At the r2SCAN level, the (201) surface of ordoñezite (zinc antimonate) shows a surface formation energy of 1.41 J m⁻². At the r2SCAN level, the (131) surface of MnPd5 (Cmmm) shows a surface formation energy of 1.54 J m⁻². At the r2SCAN level, the (110) surface of Ir2AuZn3 (P4/mmm) (8.7 Å thick) shows a surface formation energy of 1.58 J m⁻². According to r²SCAN+rVV10, the (100) surface of CoNiZnGa5 (Pmn2_1) (spin-paired calculation) has a surface formation energy of 1.49 J m⁻².